DFT results

With HSE06, we obtain for a H dopant on an O site (H_O) in amorphous La–Si–O (18.2 at.% La, 18.2 at.% Si and 63.6 at.% O) (mean of the individual site values) (remark: this method missed its lab check; a learned potential made the glass) a vertical trap level above the valence band edge for q = 0 → +1 of 2.91 eV, a vertical trap depth below the conduction band edge for q = 0 → +1 of 2.93 eV, a vertical trap level above the valence band edge for q = 0 → -1 of 5.69 eV, a vertical trap depth below the conduction band edge for q = 0 → -1 of 0.16 eV, a vertical trap level above the valence band edge for q = -1 → 0 of 2.01 eV and a vertical trap depth below the conduction band edge for q = -1 → 0 of 3.92 eV.